When orthorhombic CuNbS3 (space group #62) is calculated with r2SCAN + SOC (remark: The undoped crystal's own electrons and holes change the coefficient by 10 μV/K or more up to 10¹⁹ per cm³ at 600 K and up to 10²⁰ at 900 K, and the second set's often at heavier doping and lower temperature too. Those values hang on the gap, and on giving electrons and holes the same relaxation time. r2SCAN usually makes a gap too narrow), the carrier concentration n = p in the undoped material at 300 K is 6.7e+15 cm^-3, the carrier concentration n = p in the undoped material at 600 K is 2.6e+18 cm^-3 and the carrier concentration n = p in the undoped material at 900 K is 2.5e+19 cm^-3.
When KGa3Al2SnP6 (space group P3m1) is calculated with Boltzmann equation in the hybrid HSE06, the relative coherence contribution to the lattice thermal conductivity at 300 K (BTE, HSE06) is 0.75 %, the κL,max/κL,min (HSE06, 300 K) is 7.3, the smallest eigenvalue of the HSE06 κl tensor at 300 K is 2.45 W/m·K, the average frequency-normalised phonon broadening at 300 K at the HSE06 level is 0.6 % and the average κL at 300 K (HSE06, BTE) is 12.74 W/m·K.
When ZrAuGaAl (space group Pmmm) is calculated with r2SCAN (remark: metallic, and in good metals electrons carry most of the heat), the Pugh's ratio B/G is 2.13, the speed of longitudinal sound waves is 4.74 km s⁻¹, the shear wave velocity is 2.55 km s⁻¹, the vm is 2.84 km s⁻¹, the ΘD is 327 K and the glass limit of κ_lat is 0.81 W/m·K.
We ran r2SCAN on CaNiAl3 (space group I4mm) and found that its average imaginary part of the interband relative permittivity (800–2500 nm) is 33.
We ran r2SCAN on cubic MgAuGa (space group #216) and found that its interband ε2 at 0.5 eV is 15, its interband ε2 at 0.75 eV is 17, its interband ε2 at 1 eV is 39, its interband ε2 at 1.25 eV is 32, its interband ε2 at 1.5 eV is 17 and its interband ε2 at 2 eV is 5.4.
We ran optPBE-vdW on substitutional lithium on the gold site in orthorhombic Ta2AuAl (space group #71) (substituted fraction x = 1/9) and found that its D(E) averaged from about 0.4 eV below to about 0.4 eV above EF is 0.613 states/eV per atom.
When CaF2 (space group Fm-3m) (-1.5% biaxial strain in the (110) plane) is calculated with HSE06, the CBM effective mass is 0.55 m₀.
We ran r2SCAN+rVV10 on tetragonal BiSc2F3 (space group #129) (remark: the magnetic order is undecided) and found that its maximum magnetic moment on an individual atom is 0.41 Bohr magnetons, its μ0M is 0.00 T, its Fermi-level spin polarization magnitude is 0.00 % and its energy change from FM to the most stable non-FM ordering is -3 meV per magnetic atom.
We ran r2SCAN on triclinic LaMgN3 (space group #2) and found that its elastic constant C24 is -2.5 GPa, its elastic constant C25 is 2.1 GPa, its elastic constant C26 is -0.6 GPa, its elastic constant C34 is -7.8 GPa, its elastic constant C35 is -11.7 GPa and its elastic constant C36 is -7.8 GPa.
When electrons in Bi4SnTe7 (space group P-3m1) is calculated with r2SCAN + SOC (remark: The undoped crystal's own electrons and holes change the coefficient by 10 μV/K or more up to 10¹⁹ per cm³ at 300 K, up to 10²⁰ at 600 K and up to 10²⁰ at 900 K, and the second set's often at heavier doping and lower temperature too. Those values, of which some even have their sign reversed, hang on the gap, and on giving electrons and holes the same relaxation time. r2SCAN usually makes a gap too narrow. HSE06 gives these bands a gap of 0.06 eV), the Seebeck coefficient at 300 K and a carrier concentration of 1e+18 cm⁻³ is 64 μV K⁻¹, the Seebeck coefficient at 300 K and a carrier concentration of 1e+19 cm⁻³ is -58 μV K⁻¹ and the Seebeck coefficient at 300 K and a carrier concentration of 1e+20 cm⁻³ is -64 μV K⁻¹.
We ran B3PW91 on In5GaP6 (space group P-4m2) and found that its theoretical electronic band gap is 1.79 eV.
We ran r2SCAN+rVV10 on cubic Fr2NaBiI6 (space group #225) and found that its E(VB) − E(VB−1) is 0.00 eV.